First-principles data

Crystal & Space group & Method & Result \\
\hline
Pt$_5$Cu$_2$Ga & Pbam & PBEsol & unit cell volume 224.0 Å³; number of atoms in the cell 16 \\
Mg$_7$PbSe$_6$Te$_2$ & Amm2 & PBEsol & conventional cell volume 935.4 Å³; number of atoms in the cell 32; volume per atom 29.23 Å³ \\
β-silicon nitride & - & PBEsol & unit cell volume 146.7 Å³; number of formula units Z 2 \\
Y$_2$RhAl$_3$ & P6$_3$/mmc & r2SCAN & volume of the conventional unit cell 230.4 Å³; number of atoms in the cell 12 \\